[r2SCAN+rVV10] C30H28Co2N6O10 (P-1, No. 2): electron affinity of the monolayer = 2.45 eV, layer thickness z_max − z_min from atomic coordinates = 6.14 angstrom, stacking period per layer in the parent crystal = 4.85 angstrom, distance of closest approach between atoms of different layers = 1.82 angstrom
[r2SCAN+rVV10] C7H14ClN10NdO6 (P-1) (remark: 4f levels left out): electron affinity of the monolayer = 1.69 eV, layer thickness z_max − z_min from atomic coordinates = 9.25 angstrom, stacking period per layer in the parent crystal = 8.40 angstrom, distance of closest approach between atoms of different layers = 1.87 angstrom
[r2SCAN+rVV10] Zn(HSeO3)2·2H2O (P21/c, No. 14): electron affinity of the monolayer = 2.04 eV, layer thickness z_max − z_min from atomic coordinates = 5.10 angstrom, stacking period per layer in the parent crystal = 6.07 angstrom, distance of closest approach between atoms of different layers = 1.73 angstrom